DFT (r2SCAN) run on K2LaReN4 (space group I-4) finished: unit cell volume = 321.6 Å³, number of atoms in the cell = 16
DFT-PBEsol run on CrVO4-type InPO4 finished: unit-cell volume (Z = 4) = 292.8 Å³, volume per atom = 12.20 Å³
SevenNet-0 (machine-learned potential) run on TiMo3N2 (space group Imm2) finished: volume of the conventional unit cell = 148.4 Å³, number of atoms in the cell = 12, volume per atom = 12.36 Å³
HISS+SOC run on ZrRh2Cu (space group Fm-3m) finished: unit cell volume = 238.7 Å³, number of formula units Z = 4, volume per atom = 14.92 Å³
PET-OMAD-S (machine-learned potential) run on Na2InSbI6 (space group R3) finished: volume of the conventional unit cell (hexagonal axes, 30 atoms) = 1195 Å³
DFT (r2SCAN) run on SrCa2Pd7B2 (space group R-3m) finished: volume of the unit cell (hexagonal axes, Z = 3) = 608.8 Å³, volume per atom = 16.91 Å³
DFT-PBEsol run on tetragonal WO3 (space group P4/ncc) finished: volume of the conventional unit cell = 216.9 Å³, number of atoms in the cell = 16
DFT-PBEsol run on Fr3Na2AgSbP (space group R3m) finished: unit cell volume (hexagonal axes, 24 atoms) = 837.7 Å³
HSEsol run on Li3I2Br (space group Cmc2_1) finished: cell volume = 699.6 Å³, number of atoms in the cell = 24, volume per atom = 29.15 Å³
DFT-PBEsol run on OsRuSe4 (space group P2_1/c) finished: volume of the unit cell = 208.7 Å³, number of formula units Z = 2
vdW-DF-C09 run on Rb2Se3 (space group Cmc2_1) finished: volume of the conventional unit cell (20 atoms) = 642.9 Å³
DFT (r2SCAN) run on beta-Sn3N4 finished: cell volume V = 233.0 Å³, number of atoms in the cell = 14
DFT (r2SCAN) run on Hf2ZnN (space group Cmcm) finished: conventional cell volume (Z = 4) = 239.3 Å³
DFT (r2SCAN) run on CsScO2 (space group Fd-3m) finished: unit cell volume = 732.5 Å³, number of formula units Z = 8, volume per atom = 22.89 Å³
DFT-PBEsol run on RuSi3O8 (space group Immm) finished: conventional cell volume = 204.8 Å³, number of atoms in the cell = 24
DFT-PBEsol run on RbO2F2 (space group C2/m) finished: unit-cell volume = 204.2 Å³, number of atoms in the cell = 10
DFT (r2SCAN) run on LaGe3 (space group R-3m) finished: cell volume V (hexagonal axes) = 790.6 Å³, number of atoms in the cell = 36, volume per atom = 21.96 Å³
DFT-PBEsol run on Fr2Sb2As (space group Fmmm) finished: volume of the unit cell = 1850 Å³, number of formula units Z = 8
DFT-PBEsol run on TaNb2P3 (space group Cmmm) finished: unit cell volume (Z = 4) = 381.0 Å³, volume per atom = 15.87 Å³
DFT-PBEsol run on skutterudite IrSb3 finished: unit cell volume = 798.4 Å³, number of atoms in the cell = 32, volume per atom = 24.95 Å³
PET-OMAD-S (machine-learned potential) run on CdHgSe2 (space group P-4m2) finished: cell volume V (4 atoms) = 113.8 Å³
r2SCAN+rVV10 run on CsCuZn2Se3 (space group P4_2/mmc) finished: cell volume (Z = 2) = 340.1 Å³, volume per atom = 24.29 Å³
DFT-PBEsol run on FeSi5 (space group I4/mcm) finished: conventional cell volume (Z = 4) = 310.1 Å³
r2SCANh run on Sr3W2O9 (space group C2/c) finished: cell volume = 719.6 Å³, number of formula units Z = 4, volume per atom = 12.85 Å³
PET-OMat-S (machine-learned potential) run on Li4Pb2SnGeS4Se4 (space group P2) finished: unit-cell volume = 381.5 Å³, number of formula units Z = 1
DFT (r2SCAN) run on CoVS3 (space group P2_1/m) finished: conventional cell volume (10 atoms) = 151.0 Å³
DFT (r2SCAN) run on ScSi2O6 (space group P-1) finished: volume of the unit cell (72 atoms) = 875.5 Å³
PET-OMat-S (machine-learned potential) run on BH3 (space group Pm-3m) finished: unit cell volume = 22.16 Å³, number of formula units Z = 1
r2SCAN+U run on Ruddlesden-Popper Sr3Fe2O7 finished: unit cell volume = 298.6 Å³, number of atoms in the cell = 24, volume per atom = 12.44 Å³
rev-vdW-DF2 run on ordered Sn0.75Ge0.25O (space group Cm) finished: cell volume V (16 atoms) = 274.8 Å³, volume per atom = 17.17 Å³
DFT (r2SCAN) run on GdScS3 (space group Pnma) finished: volume of the unit cell = 431.4 Å³, number of atoms in the cell = 20
DFT (r2SCAN) run on SrTe3O8 (space group P4_2/m) finished: conventional cell volume (24 atoms) = 318.7 Å³, volume per atom = 13.28 Å³